Within r²SCAN, BeO in P42/mnm is found to have a net magnetic moment of 0.0 μB per atom.

NaScSi₂O₆ pyroxene was studied in r²SCAN, where its net magnetic moment equals 0.0 μB per atom.

SrPaMoO6 in P-31c was studied in r²SCAN, where its net magnetic moment equals 0.1 μB per atom.

Rb₂CoSe₂ in Ibam was studied in r2SCAN+rVV10, where its net magnetic moment equals 0.0 μB per atom.

Within r²SCAN, Cu7O3 in Pmmm (remark: the magnetic order is undecided) is found to have a net magnetic moment of 0.0 μB per atom.

Within r2SCAN+rVV10, Sn₅Te₆ in R-3m is found to have a net magnetic moment of 0.0 μB per atom.

TiMnH₄ in P4/mmm was studied in r²SCAN, where its net magnetic moment equals 0.0 μB per atom.

U4Tc7Si6 in Im-3m was studied in r²SCAN, where its net magnetic moment equals 0.2 μB per atom.

Within r2SCAN+U, m = 7 monophosphate tungsten bronze W₇O₁₇(PO₄)₂ is found to have a net magnetic moment of 0.1 μB per atom.

CaAg2CoF6 in P21/c was studied in r2SCAN+U, where its net magnetic moment equals 0.3 μB per atom.

Within GGA-PBEsol, NbCrC₂ in R-3m is found to have a net magnetic moment of 0.0 μB per atom.

La₂MnO₄ in I4/mmm (at p = 16 GPa) was studied in AM05+U, where its net magnetic moment equals 0.0 μB per atom.